Simulation summary

- Au7HfPt (Imm2): r2SCAN+SOC conventional cell volume 313.9 Å³, number of atoms in the cell 18
- Co3MoNi3 (P63/m): DFT-r2SCAN conventional cell volume (14 atoms) 157.8 Å³
- B9Mn8Si2V (Cmcm): DFT-r2SCAN conventional cell volume (Z = 4) 693.6 Å³
- Ge3N2Sr7 (Cmmm): DFT-r2SCAN conventional cell volume 651.6 Å³, number of formula units Z 2, volume per atom 27.15 Å³
- B10CuTh2 (Pbam): DFT-r2SCAN conventional cell volume (Z = 2) 267.5 Å³
- B4P3N (Cm): DFT (LDA) conventional cell volume (Z = 2) 158.3 Å³, volume per atom 9.896 Å³
- AuNb3Ta2 (Cmmm): DFT-r2SCAN conventional cell volume 213.5 Å³, number of atoms in the cell 12, volume per atom 17.79 Å³
- Ga3NbSc4 (I4/mmm): DFT-r2SCAN conventional cell volume (16 atoms) 305.7 Å³
- half-Heusler HfRuSb: HSEsol conventional cell volume 240.7 Å³, number of formula units Z 4
- BCu2InS4 (I-4): DFT-PBEsol conventional cell volume (16 atoms) 272.8 Å³
- CMgN2 (R-3m): DFT-r2SCAN conventional cell volume (hexagonal axes) 130.3 Å³, number of atoms in the cell 12
- KAgO (Ibam): r2SCAN+rVV10 conventional cell volume (24 atoms) 466.6 Å³